Calculated properties

When CaZnIn in P-62m is calculated with r²SCAN, the cell volume V is 211.3 Å³ and the number of formula units Z is 3. When CdZnNbVO7 in P1 is calculated with PET-OMat-S (machine-learned potential), the cell volume V is 162.9 Å³ and the number of formula units Z is 1. We ran GGA-PBEsol on cubic FeCo₃ in Pm3̄m, #221 and found that its cell volume is 42.54 Å³ and its number of atoms in the cell is 4. We ran HSE on orthorhombic TaGaO₄ in Pnc2, #30 and found that its unit cell volume (Z = 2) is 127.5 Å³. When monoclinic NbLa₄As₂Te in P2/m, #10 is calculated with GGA-PBEsol, the unit-cell volume is 235.0 Å³, the number of atoms in the cell is 8 and the volume per atom is 29.38 Å³. We ran GGA-PBE on monoclinic Sn₁₃Cr₄Ho₇ in Pm, #6 and found that its unit cell volume (24 atoms) is 592.3 Å³ and its volume per atom is 24.68 Å³. We ran r2SCAN+rVV10 on monoclinic Bi₇LaSe₁₂ in P2₁/m, #11 and found that its unit cell volume (40 atoms) is 1128 Å³. When rhombohedral GaCuO₃ in R3̄, #148 is calculated with r2SCAN+rVV10, the volume of the unit cell (hexagonal axes, Z = 6) is 285.3 Å³. When VW2Se6 in P-31m is calculated with rVV10, the cell volume is 190.9 Å³, the number of formula units Z is 1 and the volume per atom is 21.21 Å³. We ran r²SCAN on orthorhombic Zn₃Y₂Ge in Pmm2, #25 and found that its unit cell volume (6 atoms) is 121.9 Å³. When tetragonal GeSiC₂ in P4̄m2, #115 is calculated with r²SCAN, the volume of the conventional unit cell is 44.39 Å³ and the number of atoms in the cell is 4. When tetragonal ScLuO₃ in I4/mcm, #140 is calculated with MACE-MPA-0 (machine-learned potential), the conventional cell volume is 245.4 Å³ and the number of atoms in the cell is 20.